Computed values

| formula | symmetry | theory | result |
|---|---|---|---|
| Ba$_2$CuZn$_3$Sn$_4$ | No. 115 | r2SCAN | crystallographic density D$_x$ 6.70 g/cm3 |
| F-43m ThNiSn(110) on F-43m ScAuSn(110) | - | r2SCAN+rVV10 with HSE06 band edges | valence band step from the substrate to the film -0.58 eV; conduction band step from the substrate to the film -0.50 eV |